Calculated properties

YSc3Ag4 [P4/mmm] was studied in r2SCAN meta-GGA, where its real dielectric function ε<sub>1</sub>(633 nm) equals -2.5 and its ε″(633 nm) equals 6.7.
Rh<sub>3</sub>Ir [I4/mmm] was studied in r2SCAN meta-GGA, where its atomic volume equals 14 Å³/atom.
Within OFR2, Sc<sub>2</sub>NiSb [Amm2] is found to have an enthalpy of formation of -0.7 eV per atom.
Within vdW-DF2, NaSrLaBr<sub>6</sub> [P3] (remark: doubtful) is found to have a direction-averaged hole mass m<sub>h</sub> (harmonic mean) of 2.158 m_0.
Within r²SCAN+rVV10 and r²SCAN, Ba<sub>2</sub>ScGaTe<sub>5</sub> [Cmc2<sub>1</sub>] is found to have an elastic stiffness constant C<sub>11</sub> of 73.9 GPa, an elastic stiffness constant C<sub>12</sub> of 18.7 GPa, an elastic stiffness constant C<sub>13</sub> of 26.8 GPa, an elastic stiffness constant C<sub>22</sub> of 43.9 GPa, an elastic stiffness constant C<sub>23</sub> of 25.7 GPa and an elastic stiffness constant C<sub>33</sub> of 47.4 GPa.
Within r²SCAN+rVV10, VTeSe [C2/m] is found to have an elastic stiffness constant C<sub>46</sub> of -4.9 GPa.
Within r2SCAN meta-GGA, CuAl [P2<sub>1</sub>/m] is found to have a R at λ = 450 nm of 69 %, a R at λ = 550 nm of 64 %, a R at λ = 633 nm of 62 % and a R at λ = 650 nm of 62 %.
NiAs-type SnCu [P63/mmc] (+4.5% shear strain between [0001] and [11-20]) was studied in r2SCAN meta-GGA, where its softest optical mode frequency at q = 0 (negative if unstable) equals 95.59 1/cm.
Zr3Ir7Si4 [C2/m] was studied in r2SCAN meta-GGA, where its N(E<sub>F</sub>) equals 0.38 per eV per atom.
Within r2SCAN meta-GGA, Pd<sub>5</sub>Pt [C2/m] is found to have a N(E<sub>F</sub>) of 1.39 per eV per atom.
Within r2SCAN meta-GGA, Ba<sub>2</sub>Al<sub>3</sub>O<sub>6</sub> [I-43m] is found to have a theoretical density of 3.42 g/cm³, a formation energy with respect to competing phases of -4 meV atom⁻¹ and an E<sub>coh</sub> per atom of 6.09 eV per atom.
Within MACE-MPA-0+D3(BJ) (machine-learned potential), Ca2CdPBi [Cmc21] is found to have an enthalpy of formation of -0.8 eV per atom.
YScN2 [R-3m] was studied in HSE06 with spin–orbit coupling, where its Seebeck coefficient along a at zero doping and T = 600 K equals -304 μV K⁻¹, its Seebeck coefficient along a at zero doping and T = 900 K equals -204 μV K⁻¹, its thermoelectric power of the undoped crystal parallel to the c axis at 600 K equals -327 μV K⁻¹ and its thermoelectric power of the undoped crystal parallel to the c axis at 900 K equals -228 μV K⁻¹.
K<sub>4</sub>GdNp<sub>3</sub>O<sub>12</sub> [C2/m] was studied in r²SCAN+U, where its average Bader volume per K atom equals 18.4 Å3, its average Bader volume per Gd atom equals 14.6 Å3, its average Bader volume per Np atom equals 14.3 Å3 and its average Bader volume per O atom equals 15.3 Å3.
SrPd<sub>2</sub>(100) on top of SnO(001) was studied in r²SCAN+rVV10, where its shortest distance across the interface equals 2.64 Å and its interface dipole (ID) equals -0.03 eV.
Within r²SCAN+U, PbZnNiO<sub>4</sub> [Imma] is found to have an energy above hull (E<sub>hull</sub>) of 13 meV atom⁻¹, a theoretical density of 7.77 g/cm³ and a heat of formation with spin-orbit effects included of -1.262 eV per atom.
Within HSE06 hybrid DFT, a (01-12) slab of Na<sub>2</sub>Hf(OH)<sub>6</sub> [R-3] (terminated by H over O and Na, from the bulk band edges) is found to have a surface IP of 6.5 eV.
A vacancy on the Ru sublattice (V<sub>Ru</sub>) in arsenopyrite-type RuSbTe [P2<sub>1</sub>/c] was studied in r²SCAN with HSE06 band edges (remark: further charges may be stable), where its number of unpaired electrons in the +1 charge state equals 1 and its number of unpaired electrons in the -1 charge state equals 1.
A configurationally random alloy of La<sub>0.767</sub>In<sub>0.233</sub>Te [Fm-3m] was studied in r²SCAN+rVV10, where its mixing enthalpy equals -40.5 meV atom⁻¹, its enthalpic interaction parameter equals -0.453 eV per shared site, its theoretical density equals 6.29 g/cm³ and its (V − V<sub>Vegard</sub>)/V<sub>Vegard</sub> equals 5.1 %.
InGa<sub>5</sub>Te<sub>3</sub>Se<sub>3</sub> [Cm] was studied in DFT-LDA, where its electron effective mass equals 0.16 m_0.
SrNiGa [P4/nmm] was studied in r2SCAN meta-GGA, where its Im ε<sub>inter</sub> at ħω = 3 eV equals 5.7 and its Im ε<sub>inter</sub> at ħω = 5 eV equals 3.3.
Within r2SCAN meta-GGA, Ti<sub>2</sub>MoRh [P4/mmm] is found to have a shear modulus G of 81.8 GPa, a tensile modulus of 216 GPa, a Poisson ratio (ν) of 0.32, a theoretical density of 8.13 g/cm³, a hydrostatic bulk modulus of 198 GPa and a universal anisotropy factor A<sub>U</sub> of 0.42.
Mn2CuAl3 [Cmmm] was studied in r2SCAN meta-GGA, where its bulk modulus K equals 110 GPa.
Within r2SCAN meta-GGA, BeS [R3m] is found to have an electron density-of-states effective mass of 0.95 m_0, an effective conduction band density of states (300 K) of 2.3e+19 cm⁻³, an energy separation to the next conduction band of 0.08 eV, a m<sub>h</sub> of 1.3 m_0, a hole DOS effective mass of 1.8 m_0 and a hole effective density of states (Nv) at 300 K of 6.3e+19 cm⁻³.